DFT results

Task: estimate the HSE06 result for tetragonal Ga₅RuU [P4/mmm, No. 123] (remark: not the ground state).
Answer: magnetization M 0.31 μ_B/atom

Task: estimate the r²SCAN result for orthorhombic MgCd₃S₂Se₂ [Cmmm, No. 65] (uniaxial strain ∥ [010]: +1%).
Answer: strain energy per atom 0.568 meV atom⁻¹ and uniaxial stress (+ tensile, − compressive) 0.975 GPa

Task: estimate the HSE06 result for the Hᵢ–P_{C} complex in 4H-SiC [P6₃mc, No. 186].
Answer: (2+/0) CTL above the VBM 1.14 eV and (2+/0) CTL below the CBM 2.00 eV

Task: estimate the PBEsol result for tetragonal AgK₂SbO₄ [I4̄, No. 82] ((001)-plane biaxial strain: +2%, cell clamped out of plane) (remark: without LO-TO splitting).
Answer: maximum zone-center phonon frequency (no LO-TO splitting) 653 cm^-1

Experiment gives ZnS (P63mc) a = 3.814, c = 6.258 Å (wurtzite, 298 K).
Task: estimate the revPBE+D3 result for wurtzite ZnS [P63mc].
Answer: a 3.777 Å and length of lattice vector c 6.212 Å

Task: estimate the r²SCAN result for orthorhombic AlMoZr [Cmcm, No. 63].
Answer: shear modulus μ 60 GPa and modulus of elasticity 160 GPa

Q: What does r²SCAN give for tetragonal Pd₆Sc₂B [P4/mmm, No. 123]?
A: The Fermi-level DOS projected onto Sc 3d orbitals (per eV per Sc atom) is 0.36, the Fermi-level DOS projected onto Pd 4d orbitals (per eV per Pd atom) is 0.25 and the Fermi-level DOS projected onto B 2p orbitals (per eV per B atom) is 0.72.

Q: What does r²SCAN give for Y6RhIr5 [Cmmm]?
A: The formation energy is -0.87 eV per atom.

Task: estimate the MACE-MPA-0 (machine-learned potential) result for trigonal Al₃Ga₅N₇P [P3m1, No. 156] (remark: without LO-TO splitting).
Answer: maximum zone-center phonon frequency (no LO-TO splitting) 753 cm^-1

Q: What does HISS give for tetragonal Pt₄FePd₃ [P4/mmm, No. 123] (remark: doubtful)?
A: The cell volume per atom is 14.9 Å^3/atom.

Q: What does r²SCAN give for rhombohedral Ti₂ZnMgO₆ [R3, No. 146]?
A: The electron density-of-states effective mass is 14 m₀, the effective density of states at the conduction band edge at 300 K is 1.3e+21 cm⁻³, the energy separation to the next conduction band is 0.07 eV, the hole effective mass is 2.9 m₀, the density of states effective mass of holes is 6.7 m₀ and the VB effective density of states at 300 K is 4.3e+20 cm⁻³.

Q: What does r²SCAN give for orthorhombic Pt₅NiHf₂ [Pbam, No. 55]?
A: The ε2^inter(0.5 eV) is 0.75, the ε2^inter(0.75 eV) is 1.9, the ε2^inter(1 eV) is 6.2, the ε2^inter(1.25 eV) is 18, the ε2^inter(1.5 eV) is 30 and the ε2^inter(2 eV) is 35.